DFT results

δ-caesium lead iodide in Pnma, No. 62 | HSE06 hybrid DFT | calculated E$_{g}$ 3.20 eV
Ge8S3Te5 in Cm, neutral Li interstitial, 32-atom cell, from the pure elements | r2SCAN meta-GGA (remark: doubtful: it includes the strain energy of another functional's geometry) | formation enthalpy -0.24 eV
Ti2Ir in I4/mmm | r2SCAN meta-GGA (remark: metallic, and in good metals electrons carry most of the heat) | carrier thermal conductivity at 300 K according to the Wiedemann–Franz law 78 W/(m K) | bulk modulus divided by modulus of rigidity 1.81 | longitudinal sound velocity v$_{L}$ 5.68 km/s | shear wave velocity 3.20 km/s | mean sound velocity v$_{m}$ 3.56 km/s | Debye temperature θ$_{D}$ 427 K | κ$_{ph}$,min 1.1 W/(m K)
tetragonal ZrRhPdAl in I$\bar{4}$m2, No. 119 | r2SCAN meta-GGA | ⟨V$_{Bader}$⟩(Zr) 12.7 Å3 | ⟨V$_{Bader}$⟩(Rh) 21.4 Å3 | ⟨V$_{Bader}$⟩(Pd) 19.9 Å3 | ⟨V$_{Bader}$⟩(Al) 9.9 Å3
LiMg2In3 in Cmmm | r2SCAN meta-GGA | abs. cross section per particle volume (small sphere in water, 400–700 nm) 9.8 μm²/μm³ | abs. cross section per particle volume (small sphere in water, 700–1350 nm) 2.7 μm²/μm³
Li3InF6 in P21/c | r2SCAN meta-GGA | effective mass of electrons at an angle of 26° to [101] 0.73 m_e | effective mass of electrons at an angle of 11° to [10$\bar{1}$] 0.74 m_e | electron effective mass along b 0.78 m_e
amorphous Al$_{0.5}$La$_{0.3}$Y$_{0.13}$Ti$_{0.07}$O$_{1.535}$ | r²SCAN with HSE06's shift (remark: a learned potential made the glass) | calculated E$_{Tauc}$ 4.601 eV | real part of the refractive index at 633 nm 1.878
monoclinic Ti$_{5}$NbC$_{5}$ in C2/m, No. 12 | linear response in r²SCAN | λ 0.31